* orthorhombic TmPt2Si (Pnma): r²SCAN v_F,rms 0.41 ×10⁶ m/s, ħω_ln 11 meV, ħω̄_2 18 meV, Eliashberg function moment 2∫ω α²F(ω) dω 140 meV², phonon energy at which the cumulative electron-phonon coupling λ(ω) reaches half its total 10 meV, energy of the highest-frequency phonon mode 46 meV
* ErNi2Ge2 (I4/mmm): r²SCAN v_F,rms 0.51 ×10⁶ m/s, ħω_ln 12 meV, ħω̄_2 16 meV, Eliashberg function moment 2∫ω α²F(ω) dω 120 meV², phonon energy at which the cumulative electron-phonon coupling λ(ω) reaches half its total 11 meV, energy of the highest-frequency phonon mode 34 meV